{"formula": "Hg4Cd2ZnSTe6", "sg": "Cm, #8", "xc": "Stillinger-Weber (force field)", "volume of the unit cell [Å³]": 884.3, "number of formula units Z": 2, "volume per atom [Å³]": 31.58}